DFT results

Within DFT-r2SCAN, Ta3NbPd8 (Immm) is found to have a unit-cell volume of 379.6 Å³ and a number of atoms in the cell of 24.
orthorhombic TaLaO4 was studied in rev-vdW-DF2, where its unit cell volume equals 328.4 Å³ and its number of atoms in the cell equals 24.
CaCu5-type Cu5La (P6/mmm, #191) was studied in DFT-r2SCAN, where its unit-cell volume equals 93.24 Å³ and its number of formula units Z equals 1.
intermetallic Co2PtAl4 (Imm2, #44) was studied in DFT-r2SCAN, where its unit cell volume equals 185.0 Å³, its number of formula units Z equals 2 and its volume per atom equals 13.21 Å³.
the potassium palladium fluoride K3Pd2F12 (P-4m2, #115) was studied in DFT-r2SCAN, where its unit-cell volume (17 atoms) equals 278.5 Å³.
B2 ZnEr (Pm-3m, #221) was studied in DFT-PBEsol, where its cell volume V (Z = 1) equals 43.10 Å³.
Within DFT-HSE06, Ca2Ir2Al7Cd (P2/m) is found to have a unit cell volume (Z = 1) of 233.0 Å³ and a volume per atom of 19.41 Å³.
Within DFT-r2SCAN, As2SiO5 (Cmc21) is found to have a cell volume (32 atoms) of 449.3 Å³.
Fe19Si12O48 (P-1, #2) was studied in r2SCAN+U, where its unit cell volume equals 870.6 Å³ and its number of formula units Z equals 1.
Within DFT-HSE06, NaLi2YSb2 (P63/mmc) is found to have a volume of the unit cell (Z = 2) of 299.9 Å³.
Within rVV10, AlB2N3 (C2/m, #12) is found to have a unit cell volume of 258.1 Å³, a number of atoms in the cell of 24 and a volume per atom of 10.76 Å³.
YLiGe2Se4 (Cm, #8) was studied in DFT-r2SCAN, where its volume of the conventional unit cell equals 376.3 Å³ and its number of atoms in the cell equals 16.
Within DFT-r2SCAN, Ca3AgZn (Pmc21) is found to have a unit cell volume of 286.5 Å³, a number of formula units Z of 2 and a volume per atom of 28.65 Å³.
BiSbSe3 (Immm, #71) was studied in PET-OMAD-S (machine-learned potential), where its conventional cell volume (Z = 4) equals 524.0 Å³.
Within DFT-PBEsol, Ce2IrGe (P21/m) is found to have a cell volume of 180.5 Å³ and a number of atoms in the cell of 8.
Mn7SiO16 (Cmmm, #65) was studied in r2SCAN+U, where its cell volume V equals 434.4 Å³, its number of atoms in the cell equals 48 and its volume per atom equals 9.050 Å³.
Within DFT-PBEsol, Al6As4SbP (C222, #21) is found to have a unit cell volume (24 atoms) of 562.6 Å³.
the manganese cadmium vanadium oxide MnCdV2O7 (C2, #5) was studied in LDA+U, where its volume of the unit cell (Z = 2) equals 282.6 Å³.
Within r2SCAN+rVV10, SnSiS3 (Pna21) is found to have a unit cell volume of 494.2 Å³, a number of formula units Z of 4 and a volume per atom of 24.71 Å³.
Within WC, the strontium sulfide SrS2 (Immm, #71) is found to have a volume of the conventional unit cell (Z = 2) of 155.3 Å³.
Zr4Ta4SiGe3 (Pm) was studied in HISS, where its conventional cell volume equals 217.7 Å³ and its number of atoms in the cell equals 12.
Within DFT-r2SCAN, the lithium barium arsenide LiBaAs (P4/nmm, #129) is found to have a cell volume V (Z = 2) of 158.0 Å³.
Within DFT-HSE06, the yttrium rhodium silicide YRhSi (P4/nmm, #129) is found to have a unit cell volume (Z = 2) of 112.5 Å³.
Within SevenNet-l3i5 (machine-learned potential), intermetallic TiIr4Pt (F-43m, #216) is found to have a unit cell volume (Z = 4) of 388.4 Å³ and a volume per atom of 16.18 Å³.